We ran MACE-MPA-0 (machine-learned potential) on PdPtGeSi (Pmc2_1) and found that its cell volume V (Z = 2) is 126.3 Å³.
When Cd3P2 (P-3m1) is calculated with PET-MAD-S 1.6 (machine-learned potential), the unit cell volume (5 atoms) is 107.2 Å³.
When HfAuCu4 (F-43m) is calculated with DFT (r2SCAN), the unit cell volume (Z = 4) is 326.5 Å³.
When Ba2SiS4 (P2_1/m) is calculated with DFT (PBEsol), the cell volume (14 atoms) is 365.5 Å³.
We ran PET-OMat-S (machine-learned potential) on Ta2WCu (Fm-3m) and found that its volume of the unit cell (16 atoms) is 261.7 Å³ and its volume per atom is 16.35 Å³.
We ran DFT (r2SCAN) on carlinite (Tl2S) and found that its volume of the unit cell (hexagonal axes) is 2478 Å³ and its number of formula units Z is 27.
We ran MACE-MPA-0 (machine-learned potential) on Zr3CoGe2 (Pnma) and found that its unit cell volume (Z = 4) is 439.9 Å³.
When Ba3In2Sn2Br2 (P63/mmc) is calculated with DFT (PBEsol), the unit cell volume is 616.9 Å³ and the number of atoms in the cell is 18.
We ran r2SCAN+U on NbVO4 (P2_1/c) and found that its volume of the unit cell (Z = 4) is 259.9 Å³.
We ran DFT (r2SCAN) on Bi2Sn2O7 (P212121) and found that its volume of the conventional unit cell is 617.3 Å³ and its number of atoms in the cell is 44.
We ran hybrid DFT (HSE06) on Ta2AsP (Imm2) and found that its cell volume V is 131.0 Å³, its number of atoms in the cell is 8 and its volume per atom is 16.38 Å³.
When CaAg2TiS4 (I-4) is calculated with DFT (PBEsol), the unit cell volume (Z = 2) is 377.3 Å³.